DFT results

Formula & Space group & Method & Result \\
\hline
BaPdIn2Ge & I4mm & DFT (r2SCAN) & main component Vzz of the EFG tensor at Ba 6.98 ×10²¹ V/m²; quadrupole asymmetry parameter for barium 0.00; Ba NQCC (absolute value) 39.8 MHz; highest pure quadrupole resonance frequency of barium 19.9 MHz; main component Vzz of the EFG tensor at Pd -3.66 ×10²¹ V/m²; quadrupole asymmetry parameter for palladium 0.00 \\
SrIn2O4 & Pnma & DFT (r2SCAN) & main component Vzz of the EFG tensor at Sr -3.40 ×10²¹ V/m²; quadrupole asymmetry parameter for strontium 0.25; Sr NQCC (absolute value) 25.0 MHz; highest pure quadrupole resonance frequency of strontium 4.15 MHz \\
Sr4Pt & Pm-3m & DFT (r2SCAN) & main component Vzz of the EFG tensor at Pt 0.00 ×10²¹ V/m² \\
Ni9InAl2 & P4/mmm & DFT (r2SCAN) & main component Vzz of the EFG tensor at In 1.60 ×10²¹ V/m²; quadrupole asymmetry parameter for indium 0.00; In NQCC (absolute value) 29.9 MHz; highest pure quadrupole resonance frequency of indium 4.99 MHz; main component Vzz of the EFG tensor at Al -0.08 ×10²¹ V/m²; quadrupole asymmetry parameter for aluminum 0.00 \\
La2Ir4InSi3 & P-4m2 & DFT (r2SCAN) & main component Vzz of the EFG tensor at La 9.13 ×10²¹ V/m²; quadrupole asymmetry parameter for lanthanum 0.11; La NQCC (absolute value) 45.5 MHz; highest pure quadrupole resonance frequency of lanthanum 9.73 MHz; main component Vzz of the EFG tensor at In -5.88 ×10²¹ V/m²; quadrupole asymmetry parameter for indium 0.00 \\
LiThNS & P4/nmm & DFT (r2SCAN) & main component Vzz of the EFG tensor at Li 0.007 ×10²¹ V/m²; quadrupole asymmetry parameter for lithium 0.00; Li NQCC (absolute value) 0.0068 MHz; highest pure quadrupole resonance frequency of lithium 0.0034 MHz; main component Vzz of the EFG tensor at Th 35.1 ×10²¹ V/m²; quadrupole asymmetry parameter for thorium 0.00 \\
NbRuPd2 & P4/mmm & DFT (r2SCAN) & main component Vzz of the EFG tensor at Nb 0.97 ×10²¹ V/m²; quadrupole asymmetry parameter for niobium 0.00; Nb NQCC (absolute value) 7.47 MHz; highest pure quadrupole resonance frequency of niobium 1.25 MHz; main component Vzz of the EFG tensor at Ru -5.02 ×10²¹ V/m²; quadrupole asymmetry parameter for ruthenium 0.00 \\
NaSrAuSe2 & P2/c & r2SCAN+rVV10 & main component Vzz of the EFG tensor at Na -0.56 ×10²¹ V/m²; quadrupole asymmetry parameter for sodium 0.79; Na NQCC (absolute value) 1.40 MHz; highest pure quadrupole resonance frequency of sodium 0.770 MHz; main component Vzz of the EFG tensor at Sr 2.73 ×10²¹ V/m²; quadrupole asymmetry parameter for strontium 0.27 \\
C2H12F6N6Zr & P-1 & r2SCAN+rVV10 & main component Vzz of the EFG tensor at Zr -4.59 ×10²¹ V/m²; quadrupole asymmetry parameter for zirconium 0.67; Zr NQCC (absolute value) 19.6 MHz; highest pure quadrupole resonance frequency of zirconium 5.47 MHz \\
Gd2PdSi3 & P6/mmm & DFT (r2SCAN) & main component Vzz of the EFG tensor at Pd 7.82 ×10²¹ V/m²; quadrupole asymmetry parameter for palladium 0.00; Pd NQCC (absolute value) 125 MHz; highest pure quadrupole resonance frequency of palladium 37.4 MHz; main component Vzz of the EFG tensor at Si 1.59 ×10²¹ V/m²; quadrupole asymmetry parameter for silicon 0.58 \\
Sc3PdC & Imma & DFT (r2SCAN) & main component Vzz of the EFG tensor at Pd 6.11 ×10²¹ V/m²; quadrupole asymmetry parameter for palladium 0.95; Pd NQCC (absolute value) 97.6 MHz; highest pure quadrupole resonance frequency of palladium 26.0 MHz; main component Vzz of the EFG tensor at C 0.09 ×10²¹ V/m²; quadrupole asymmetry parameter for carbon 0.80 \\
CaTi2S4 & C2/m & DFT (r2SCAN) & main component Vzz of the EFG tensor at Ca -2.79 ×10²¹ V/m²; quadrupole asymmetry parameter for calcium 0.54; Ca NQCC (absolute value) 2.75 MHz; highest pure quadrupole resonance frequency of calcium 0.571 MHz; main component Vzz of the EFG tensor at Ti -3.33 ×10²¹ V/m²; quadrupole asymmetry parameter for titanium 0.01 \\
Fe3CoB4 & Pm & DFT (r2SCAN) & main component Vzz of the EFG tensor at Co -2.43 ×10²¹ V/m²; quadrupole asymmetry parameter for cobalt 0.80; Co NQCC (absolute value) 24.6 MHz; highest pure quadrupole resonance frequency of cobalt 4.92 MHz \\
Ca2Au3Zn & Cm & DFT (r2SCAN) & main component Vzz of the EFG tensor at Zn 4.48 ×10²¹ V/m²; quadrupole asymmetry parameter for zinc 0.00; Zn NQCC (absolute value) 13.2 MHz; highest pure quadrupole resonance frequency of zinc 3.97 MHz \\
Ta2Nb & I4/mmm & DFT (r2SCAN) & main component Vzz of the EFG tensor at Ta 0.10 ×10²¹ V/m²; quadrupole asymmetry parameter for tantalum 0.00; Ta NQCC (absolute value) 7.76 MHz; highest pure quadrupole resonance frequency of tantalum 1.66 MHz; main component Vzz of the EFG tensor at Nb -0.21 ×10²¹ V/m²; quadrupole asymmetry parameter for niobium 0.00 \\
FeMoO4Cl & P4/nmm & r2SCAN+U & main component Vzz of the EFG tensor at Fe 5.45 ×10²¹ V/m²; quadrupole asymmetry parameter for iron 0.00; main component Vzz of the EFG tensor at Mo 2.23 ×10²¹ V/m²; quadrupole asymmetry parameter for molybdenum 0.01; Mo NQCC (absolute value) 1.19 MHz; highest pure quadrupole resonance frequency of molybdenum 0.357 MHz \\